Computed values

| Formula | Space group | System | Functional | Remark | Result |
|---|---|---|---|---|---|
| Ti₃PbB | Pm3̄m | on the lattice of Ti3GaB | PBEsol+DMFT | - | electronic heat capacity coefficient γ 10.460 mJ/(mol K²) |
| Sc2BiS | R3m | - | r2SCAN meta-GGA | - | energy above hull 132 meV/atom; cohesive energy 4.68 eV/atom; states at Fermi level 0.74 per eV per atom; unenhanced Sommerfeld coefficient 7.00 mJ/(mol K²); density 6.30 g/cm³; formation energy with spin-orbit coupling -1.346 eV/atom |
| CuAuSe₂ | C2/m | - | r2SCAN+rVV10 | - | energy above hull 35 meV/atom; cohesive energy 3.44 eV/atom; states at Fermi level 0.21 per eV per atom; unenhanced Sommerfeld coefficient 1.96 mJ/(mol K²); density 8.44 g/cm³; formation energy with spin-orbit coupling -0.094 eV/atom |
| InAlBSb₃ | Pmn2₁ | - | r2SCAN meta-GGA | - | lowest optical phonon at the zone centre (negative if imaginary) 37.19 cm⁻¹; mean linear thermal expansion coefficient at 300 K 5.497 10⁻⁶/K; mean Grüneisen parameter at 300 K 0.697; heat capacity at constant pressure at 300 K 134.70 J/(mol K); entropy at 298.15 K 199.20 J/(mol K) |
| Zr₂RuPdBi₂ | I4̄2d | - | r2SCAN meta-GGA | - | vibrational entropy (50 K) 24.0 J/(mol K); vibrational entropy (100 K) 79.2 J/(mol K); vibrational entropy (200 K) 164.4 J/(mol K); vibrational entropy (298 K) 220.2 J/(mol K); vibrational entropy (600 K) 322.8 J/(mol K); vibrational entropy (1000 K) 398.4 J/(mol K) |
| melt-quenched amorphous Ti₀.₃₅Te₀.₆₅O₂ | - | - | r2SCAN+rVV10 | a learned potential made the glass | vibrational entropy at 300 K 2.62 k_B per atom; zero-point energy 65.9 meV/atom |
| Ba₃AgSbO₆ | R3̄c | - | r2SCAN meta-GGA | - | vibrational entropy (50 K) 40 J/(mol K); vibrational entropy (100 K) 110 J/(mol K); vibrational entropy (200 K) 227 J/(mol K); vibrational entropy (298 K) 315 J/(mol K); vibrational entropy (600 K) 491 J/(mol K); vibrational entropy (1000 K) 627 J/(mol K) |
| MgSc₂Co₂ | Immm | at 1.5 GPa | PBEsol+DMFT | - | electronic heat capacity coefficient γ 10.330 mJ/(mol K²) |